ScAl₃N₄ (space group No. 8), N self-interstitial
functional: r²SCAN with HSE06 band edges
spectral width of the emission at T = 300 K (h⁺ capture, initial q = -1): 0.66 eV

TiMo₂Al (space group No. 216)
functional: RPA@r²SCAN
formation energy: -0.18 eV/atom

D019 Mn₃Ge, dilute Si impurity
functional: r2SCAN meta-GGA
remark: it replaces Ge; with a chemical potential of -0.48 eV for the replaced atom
enthalpy of solution from the pure element: -0.78 eV

CaYBi (space group No. 139)
functional: r²SCAN+rVV10
remark: metallic, and in good metals electrons carry most of the heat
bulk-to-shear modulus ratio: 1.58
compressional wave velocity: 3.64 km s⁻¹
transverse elastic wave velocity vt: 2.13 km s⁻¹
Debye-averaged speed of sound: 2.37 km s⁻¹
Debye temperature TD: 223 K
minimum lattice thermal conductivity κ_min: 0.44 W/(m K)

monteponite (CdO)
functional: r²SCAN+D4
formation energy: -1.30 eV/atom
lab value: formation enthalpy -254.6 kJ/mol (cubic, 293 K)

Pt₇Ag₆ (space group No. 166)
functional: r2SCAN meta-GGA
electronic DOS at the Fermi energy: 0.47 per eV per atom

CuZr2O5 (space group P212121)
functional: r2SCAN meta-GGA
cell volume per atom: 12.6 Å3/atom

Pd5ZnSe (space group P4/mmm), neutral Pd vacancy, site 4i at 0 0.5 0.27, Pd-rich
functional: r2SCAN meta-GGA
unrelaxed defect formation energy: 0.93 eV
change in total magnetic moment: 0.0 μB

Cu₂Ga₂Te₃Se(110) surface (space group No. 5)
functional: r²SCAN+rVV10
surface energy σ: 0.55 J/m²

Ag5In2F12 (space group C2/m)
functional: r2SCAN meta-GGA
B0: 39 GPa

YPd₇Bi₂ (space group No. 139)
functional: r2SCAN meta-GGA
mean Bader basin volume V_Bader of Y: 13.0 Å³
mean Bader basin volume V_Bader of Pd: 19.3 Å³
mean Bader basin volume V_Bader of Bi: 22.6 Å³

RbAgRe₂O₈ (space group No. 12)
functional: r2SCAN meta-GGA
computed bandgap: 2.99 eV